DFT results

Cs2BrCl (Fm-3m)
functional: PET-OMAD-S (machine-learned potential)
conventional cell volume: 574.8 Å³
number of atoms in the cell: 16

C8H11N5O4 (P-1)
functional: r²SCAN+rVV10
volume of the unit cell (Z = 2): 491.7 Å³
volume per atom: 8.780 Å³

TaMo3 (Cmmm)
functional: rev-vdW-DF2
unit cell volume (Z = 2): 129.9 Å³
volume per atom: 16.24 Å³

Nd4Bi3Te (I4/mmm)
functional: r²SCAN+rVV10
cell volume: 533.3 Å³
number of atoms in the cell: 16

CeIr (P63/mmc)
functional: PET-OMat-S (machine-learned potential)
unit cell volume: 93.48 Å³
number of formula units Z: 2

Nb2MoNi (Fm-3m)
functional: SOGGA11
unit cell volume (16 atoms): 252.6 Å³

Sn2SeS3 (R-3m)
functional: r2SCAN meta-GGA
unit-cell volume (hexagonal axes): 884.1 Å³
number of formula units Z: 6

Cd3PbSn2S6 (Pm)
functional: r2SCAN meta-GGA
unit cell volume (Z = 1): 279.5 Å³

ZrFe6Si6 (P6/mmm)
functional: PET-OMat-S (machine-learned potential)
cell volume: 160.4 Å³
number of formula units Z: 1

BaLaSi2 (Cmcm)
functional: r2SCAN meta-GGA
unit cell volume (Z = 4): 474.9 Å³
volume per atom: 29.68 Å³

Fe4CoPt2Ni (Amm2)
functional: PET-OMat-S (machine-learned potential)
unit-cell volume (Z = 2): 185.4 Å³

NaInHfF6 (P312)
functional: WC
cell volume (Z = 1): 166.3 Å³

L10 NiFe (P4/mmm)
functional: r2SCAN meta-GGA
volume of the unit cell: 22.26 Å³
number of formula units Z: 1

HgZn3STe3 (R3m)
functional: HISS
cell volume (hexagonal axes): 663.4 Å³
number of atoms in the cell: 24
volume per atom: 27.64 Å³

wurtzite AlP (P63mc)
functional: DFT-LDA
unit cell volume (Z = 2): 80.15 Å³

Pt8SnGe (C2/m)
functional: MACE-MPA-0 (machine-learned potential)
cell volume (20 atoms): 348.1 Å³